r²SCAN+rVV10 with HSE06 band edges predicts that cubic GaAs (110) grown on cubic Ba2MgWO6 (100), fit 3 has a VBO (film relative to the substrate) of 2.47 eV and a CBO (film relative to the substrate) of -0.511 eV.

HISS gives Y2SeS (space group R3m) a DOS near EF (about ±0.4 eV) of 0.158 states/eV per atom.

HSE gives Nb2IrPt5 (space group I4/mmm) an E_f of -0.66 eV per atom.

r²SCAN and r²SCAN+rVV10 predicts that Sr4OCl6 (space group P63mc) has a high-frequency dielectric constant ε∞ of 2.95, an ionic dielectric constant of 4.66, an optical index n of 1.72, a birefringence magnitude of 0.009, a sub-bandgap reflectance of 0.070 and an electronic contribution to the polarizability of 26.0 Å³ per formula unit.